First-principles data

Ag$_{6}$Pt$_{2}$Pd (C2/m, #12)
functional: r2SCAN
bare conduction-electron plasma energy E$_{p}$: 5.46 eV
smallest principal Drude plasma energy ħω_p: 5.12 eV
quasi-static Q$_{LSPR}$ (−ε$_{1}$/ε$_{2}$) at 633 nm: 0.23
solar absorptance at zero transmittance: 35 %
daylight transmission at 10 nm thickness: 27 %
hyperbolic spectral bandwidth Δ(ħω): 0.00 eV